DFT results

Zn₂TiO₄ (P4₃22, No. 95)
functional: r2SCANh
net magnetic moment per formula unit: 0.00 μB

Mn2SiO5 (I41/a)
functional: r2SCAN+U
net magnetic moment per formula unit: 0.00 μB

Mn₅As₂Se₂ (Cccm, No. 66)
functional: r2SCAN
net magnetic moment per formula unit: 0.00 μB

SrAlGeH (P3m1, No. 156)
functional: r2SCAN
net magnetic moment per formula unit: 0.00 μB

Cs2LiBr3 (I-4m2)
functional: r2SCAN+rVV10
net magnetic moment per formula unit: 0.00 μB

SbPO₄ (P2₁/m, No. 11)
functional: HSE06
net magnetic moment per formula unit: 0.00 μB

Ag6Nb7S13F (P63)
functional: r2SCAN+rVV10
net magnetic moment per formula unit: 0.00 μB

Rb₄Fe₁₆GeTe₁₉ (C2, No. 5)
functional: r2SCAN
net magnetic moment per formula unit: 0.00 μB

V₃O₇ (C2/c, No. 15)
functional: r2SCAN
remark: the magnetic order is undecided
net magnetic moment per formula unit: 1.0 μB

Pd3Sn2S2 (R-3m)
functional: r2SCAN
net magnetic moment per formula unit: 0.00 μB

Mg₃ZnO₄ (Pm3̄m, No. 221)
functional: r2SCAN+rVV10
net magnetic moment per formula unit: 0.00 μB

HgCd₂I₆ (F222, No. 22)
functional: PBE
net magnetic moment per formula unit: 0.00 μB

LaRh₆GeAs₃ (P6̄m2, No. 187)
functional: r2SCAN
net magnetic moment per formula unit: 0.00 μB

pyrochlore Y₂Rh₂O₇
functional: r2SCAN
net magnetic moment per formula unit: 2.00 μB

GeN (R-3m)
functional: r2SCAN
net magnetic moment per formula unit: 0.00 μB

Re₃Co₃Pt₂ (P6̄m2, No. 187)
functional: revPBE
remark: another spin order may be lower
net magnetic moment per formula unit: 3.03 μB

Mo₄CrMn₃ (P4/mmm, No. 123)
functional: AM05
remark: another spin order may be lower
net magnetic moment per formula unit: 3.54 μB

Rb₂PuSnSe₄ (P2/m, No. 10)
functional: r2SCAN+rVV10
net magnetic moment per formula unit: 0.00 μB

Sr₂TaP₂ (P4₂/mnm, No. 136)
functional: r2SCAN
net magnetic moment per formula unit: 0.00 μB

RuCo₄Al₂Si₃ (Amm2, No. 38)
functional: r2SCAN
remark: another spin order may be lower
net magnetic moment per formula unit: 2.56 μB

Bi₅AlGeO₁₂ (C2, No. 5)
functional: r2SCAN
net magnetic moment per formula unit: 0.00 μB

AcPtInSn₂ (P4mm, No. 99)
functional: r2SCAN
net magnetic moment per formula unit: 0.00 μB

Fe2AsBr (P-6m2)
functional: r2SCAN
remark: another spin order may be lower
net magnetic moment per formula unit: 5.80 μB

LuBi₃Cu₄W₈O₃₂ (P1̄, No. 2)
functional: HSE06
net magnetic moment per formula unit: 0.00 μB

Hf₂TiVO₈ (Pmmn, No. 59)
functional: HSE06
remark: another spin order may be lower
net magnetic moment per formula unit: 1.00 μB

GdPt₂Ga₂ (P4/nmm, No. 129)
functional: PBE+U
net magnetic moment per formula unit: 0.00 μB

Zn₂Fe₂Ir₂O₉ (P3̄c1, No. 165)
functional: PBE+U
remark: another spin order may be lower
net magnetic moment per formula unit: 8.00 μB

MnCrO₃ (Pbcn, No. 60)
functional: r2SCAN
net magnetic moment per formula unit: 0.00 μB

Os₃Ge (Pm3̄m, No. 221)
functional: HSE06
remark: another spin order may be lower
net magnetic moment per formula unit: 2.27 μB

Ag₂CoBr₄ (I4̄2m, No. 121)
functional: r2SCAN+rVV10
net magnetic moment per formula unit: 0.00 μB

CsTlMnCl₆ (F4̄3m, No. 216)
functional: HSEsol
net magnetic moment per formula unit: 0.00 μB

Cu₁₆CoIn₇O₃₂ (P1, No. 1)
functional: r2SCAN+U
net magnetic moment per formula unit: 0.00 μB